First-principles data

## WMoS3Se [P3m1]
GFN1-xTB (tight binding) results
unit-cell volume (6 atoms): 106.4 Å³

## NiSe (nickel selenide) [R-3m, no. 166]
r2SCAN+rVV10 results
unit-cell volume (hexagonal axes, 12 atoms): 212.0 Å³
volume per atom: 17.67 Å³

## ScRhNiIn intermetallic [F-43m, no. 216]
HSEsol results
unit-cell volume (16 atoms): 246.3 Å³

## AuAg9In2 intermetallic [Cmmm, no. 65]
GGA-PBE results
unit-cell volume (Z = 2): 446.3 Å³

## HfSn3O8 (hafnium tin oxide) [Immm, no. 71]
RPBE results
unit-cell volume (24 atoms): 317.5 Å³

## HgS (mercury sulfide) [P63mc, no. 186]
DFT-LDA results
unit-cell volume: 396.6 Å³
number of atoms in the cell: 16

## Mo2Ni [Fm-3m]
MACE-MPA-0 (machine-learned potential) results
unit-cell volume: 188.8 Å³
number of formula units Z: 4

## LiIrPb2O6 [R3]
HISS results
unit-cell volume (hexagonal axes, Z = 3): 357.8 Å³

## AsCuS2 [P3m1, no. 156]
GGA-PBEsol results
unit-cell volume: 70.86 Å³
number of atoms in the cell: 4
volume per atom: 17.72 Å³

## BeCN2 [I-4m2, no. 119]
PET-OMat-S (machine-learned potential) results
unit-cell volume (8 atoms): 76.92 Å³

## BaPdSi3 (barium palladium silicide) [I4mm, no. 107]
HISS+SOC results
unit-cell volume: 195.3 Å³
number of atoms in the cell: 10

## Ag4In4Te3Se5 [P1]
GGA-PBEsol results
unit-cell volume: 469.8 Å³
number of formula units Z: 1

## TaLi6Sb17O48 [C2/m, no. 12]
HSE results
unit-cell volume: 1603 Å³
number of formula units Z: 2

## Sc2Au3Cu intermetallic [P4mm, no. 99]
r²SCAN results
unit-cell volume: 105.1 Å³
number of atoms in the cell: 6
volume per atom: 17.52 Å³

## YHf2Rh3 intermetallic [P4/mmm, no. 123]
GGA-PBEsol results
unit-cell volume (6 atoms): 107.2 Å³

## ordered Zr0.75Hf0.25O2 [Amm2, no. 38]
GGA-PBE results
unit-cell volume (24 atoms): 275.2 Å³

## AlGaP2 [P-4m2]
r²SCAN results
unit-cell volume: 81.50 Å³
number of formula units Z: 1

## NaAsTe2 [R-3m, no. 166]
r²SCAN results
unit-cell volume (hexagonal axes): 344.5 Å³
number of formula units Z: 3

## AgReO4 [I41/a]
r²SCAN results
unit-cell volume: 333.4 Å³
number of atoms in the cell: 24

## MgPbTi2O6 (magnesium lead titanium oxide) [Pmm2, no. 25]
HSE results
unit-cell volume (10 atoms): 130.4 Å³
volume per atom: 13.04 Å³

## LaAgSi2 [Cmcm]
SevenNet-0 (machine-learned potential) results
unit-cell volume: 328.9 Å³
number of atoms in the cell: 16

## Ca6Au5Sn intermetallic [Immm, no. 71]
r²SCAN results
unit-cell volume: 582.5 Å³
number of formula units Z: 2

## Pb2Bi2HgTe5 [R-3m]
r2SCAN+rVV10 results
unit-cell volume (hexagonal axes, 30 atoms): 1008 Å³
volume per atom: 33.59 Å³

## Fe3Zn22 intermetallic [C2/m, no. 12]
r²SCAN results
unit-cell volume (Z = 2): 699.5 Å³

## Ta3B2N [Cmmm, no. 65]
r²SCAN results
unit-cell volume (12 atoms): 134.2 Å³

## CsScMnI6 (cesium scandium manganese iodide) [P312, no. 149]
CHGNet 0.3.0 (machine-learned potential) results
unit-cell volume: 432.5 Å³
number of formula units Z: 1

## Cu2HOI [Pnma]
SevenNet-0 (machine-learned potential) results
unit-cell volume: 379.2 Å³
number of atoms in the cell: 20

## Cd2Hg4Se3S3 [P1]
r2SCAN+D4 results
unit-cell volume (12 atoms): 326.3 Å³

## C12H4Br4O2 [P21/c, no. 14]
PET-OMAD-S+D3(BJ) (machine-learned potential) results
unit-cell volume: 599.5 Å³
number of atoms in the cell: 44
volume per atom: 13.63 Å³

## RbAlAsH [P3m1]
PET-OMat-S (machine-learned potential) results
unit-cell volume (Z = 1): 94.89 Å³
volume per atom: 23.72 Å³

## ScB4N5 [I-4, no. 82]
r²SCAN results
unit-cell volume: 143.7 Å³
number of formula units Z: 2

## RhPt2Ga2 intermetallic [P-3m1, no. 164]
SevenNet-l3i5 (machine-learned potential) results
unit-cell volume (Z = 1): 80.42 Å³